Task: estimate the r2SCAN result for an amorphous SiO$_{2}$–HfO$_{2}$ dielectric stack incorporating a layer of Mo–V–O with cation fractions of 50% Mo and 50% V (remark: a learned potential made the glass).
Answer: relative energy per cation (crystalline oxide = 0) -0.194 eV